Simulation summary

Within r2SCAN+rVV10, tetragonal Nb21S8(110)/cubic scandium trialuminide (110) is found to have a work of separation of 3.47 J/m², a shortest distance across of 2.46 Å and a contact potential of -0.42 eV.
Within DFT-LDA, rhombohedral BaSnS3 in R-3c (remark: doubtful: it includes the strain energy of another functional's geometry) is found to have a formation energy of -1.17 eV per atom.
C10H13NO in P21 was studied in r2SCAN+rVV10, where its quadrupole coupling size (N) equals 3.42 MHz and its highest NQR line (N) equals 2.81 MHz.
Within MACE-MPA-0 (machine-learned potential), MgAgInSe3 in Cm (remark: without LO-TO splitting) is found to have a highest zone-center phonon of 264 cm⁻¹.